First-principles data

K2CrCl2Br2 (I4/mmm) by DFT-PBEsol (remark: another spin order may be lower) => total spin moment per formula unit 4.00 μB
tetragonal Mn<sub>4</sub>Pt<sub>4</sub>Ni<sub>5</sub> (I4/m) by DFT (r2SCAN) (remark: not the ground state) => total spin moment per formula unit 20.16 μB
cubic LiCu<sub>7</sub>Sb<sub>8</sub>F<sub>48</sub> (Fm-3m) by DFT (r2SCAN) (remark: the magnetic order is undecided) => total spin moment per formula unit 0.24 μB
tetragonal Be<sub>35</sub>Sn(CN<sub>2</sub>)<sub>36</sub> (I-42m) by DFT (r2SCAN) => total spin moment per formula unit 0.00 μB
Ag2SnTeS2 (Cmc21) by r2SCAN+rVV10 => total spin moment per formula unit 0.00 μB
rhombohedral CsRb<sub>3</sub>Gd<sub>4</sub>Te<sub>8</sub> (R-3m) by DFT (r2SCAN) (remark: another spin order may be lower) => total spin moment per formula unit 28.0 μB
orthorhombic Ta<sub>2</sub>Ir<sub>3</sub>ZnSb<sub>3</sub> (Imm2) by hybrid DFT (HSE06) => total spin moment per formula unit 0.00 μB
rhombohedral Th<sub>2</sub>C (R-3m) by r2SCAN+D4 => total spin moment per formula unit 0.16 μB
rokühnite (H<sub>4</sub>FeO<sub>2</sub>Cl<sub>2</sub>) by vdW-DF-cx (remark: other calculations of this phase find no net moment) => total spin moment per formula unit 4.00 μB
HfIn (Cmcm) by DFT-PBEsol => total spin moment per formula unit 0.00 μB
tetragonal Fe<sub>2</sub>WSi (P4/mmm) by DFT (r2SCAN) => total spin moment per formula unit 0.00 μB
PbHf(BO3)2 (R-3) by DFT (r2SCAN) => total spin moment per formula unit 0.00 μB
Cu2CoSiS4 (Pc) by DFT-PBEsol (remark: not the ground state) => total spin moment per formula unit 2.97 μB
Re2SSeTe2 (R3m) by DFT (r2SCAN) (remark: another spin order may be lower) => total spin moment per formula unit 1.84 μB
trigonal Zn<sub>8</sub>BN (P3m1) by DFT-PBEsol => total spin moment per formula unit 0.00 μB
Co2Cu3 (R-3m) by DFT (r2SCAN) (remark: the magnetic order is undecided) => total spin moment per formula unit 0.00 μB